AuSr$_2$Ba (No. 166) by r2SCAN meta-GGA → Sr–Au nearest-neighbor distance 3.13 angstrom, distance between nearest barium atoms 4.52 angstrom
HfZr2B6 (P6/mmm) by r2SCAN meta-GGA → ħω_p 4.6 eV, rms Fermi velocity √⟨v_F²⟩ 0.96 ×10⁶ m/s, ω$_{log}$ 43 meV, α²F(ω)/ω-weighted RMS phonon energy 56 meV, λ⟨ω²⟩ 410 meV², λ-weighted median phonon energy 33 meV
Cd$_5$MgAs$_2$Cl$_6$ (No. 164) by r2SCAN with spin–orbit coupling → valence-band spin splitting Δ$_v$ 0.00 meV, spin-splitting parameter α of the valence band 0.00 eV Å, conduction-band spin splitting 0.00 meV, conduction-band spin-splitting coefficient α 0.00 eV Å
GaN, In$_\text{Ga}$–C$_\text{N}$ complex by r2SCAN meta-GGA → binding energy E$_b$ (C$_\text{N}^{×}$ + In$_\text{Ga}^{×}$ -> (C$_\text{N}$–In$_\text{Ga}$)$^{×}$, > 0 is attractive) 0.13 eV, binding energy E$_b$ (C$_\text{N}$′ + In$_\text{Ga}^{×}$ -> (C$_\text{N}$–In$_\text{Ga}$)′, > 0 is attractive) -0.07 eV
Ni$_3$VSe$_4$ (No. 46) by DFT (PBEsol) → formation enthalpy -0.4 eV per atom
SrScIn (P4/nmm), (100) surface, 4.9 Å film by r2SCAN+SOC → surface electron affinity 2.4 eV
Al$_7$Au$_3$Ce (No. 167) by r2SCAN meta-GGA → N(E$_F$) including spin-orbit coupling 0.28 per eV per atom
I4/mmm In(101) on top of Fm-3m YP(100) by r2SCAN+rVV10 → work per unit area to separate the interface into two free surfaces 0.919 J m-2, minimum interfacial distance 2.71 angstrom, V$_{CPD}$ -0.00433 eV
ICl (No. 14) by r2SCAN+rVV10 → electron effective mass for density of states calculations 3.6 m_e, effective density of states in the conduction band at 300 K 1.7e+20 per cm³, energy offset of the second conduction band from the first 0.00 eV, m$_h$ 3.1 m_e, hole DOS effective mass 4.8 m_e, effective density of states in the valence band at 300 K 2.7e+20 per cm³
Sm$_3$CeK$_3$S$_8$ (No. 166) by r2SCAN+rVV10 → average volume per atom 28 A^3/atom
NbLi$_3$O$_8$ (No. 121) by r2SCAN meta-GGA → G$_{Hill}$ 30.62 GPa, modulus of elasticity (Hill average) 77.78 GPa, c$_{11}$ 145.3 GPa, c$_{12}$ 23.83 GPa, c$_{13}$ 26.25 GPa
NpEr$_2$Cs$_2$Se$_6$ (No. 12) by r2SCAN+rVV10 → spacing between the uppermost valence band and the next one of like spin 0.01 eV
RhSc$_2$ (No. 70) by r2SCAN meta-GGA → average volume of scandium atoms by Bader partitioning 14.5 Å3, average volume of rhodium atoms by Bader partitioning 31.0 Å3
Zn3(BO3)(PO4) (Cm) by r2SCAN meta-GGA → percent a-axis strain at 1% volumetric strain 0.25, percentage b-axis strain at 1% volumetric strain 0.40, percent expansion of the c axis for 1% volume expansion 0.33
SrSb$_2$HfO$_6$ (No. 146) by SCAN → calculated band gap 3.7 eV
CoRb$_2$F$_6$ (No. 225), for T = 300 K by r2SCAN+U → κ$_{lat}$ 1.4 W m⁻¹ K⁻¹, κ$_{lat}$ without phonon-isotope scattering 1.4 W m⁻¹ K⁻¹, phonon thermal conductivity κ$_{ph}$ in grains of size 100 nm 1.3 W m⁻¹ K⁻¹, lattice component of thermal diffusivity 0.69 mm²/s, constant-volume heat capacity 2.10 MJ/(m³ K), heat-capacity-weighted relative anharmonic linewidth (% of phonon frequency) 5.9